{"formula": "tetragonal AlVMoO6", "sg": "P42nm", "xc": "r2SCAN+U", "mean on site force constant (Al) [N/m]": 267, "mean on site force constant (V) [N/m]": 316, "mean on site force constant (Mo) [N/m]": 455, "mean on site force constant (O) [N/m]": 238}